With PBEsol, we obtain for ordered Ti1.5Hf1.5C2 (P3m1) an electronic density of states near the Fermi level (within about 0.2 eV) of 0.378 states/eV per atom.

Calculations on Ni2Al3 (P-3m1) (on the lattice of Rh2Al3) with TPSS yield an electronic density of states near the Fermi level (within about 0.2 eV) of 0.291 states/eV per atom.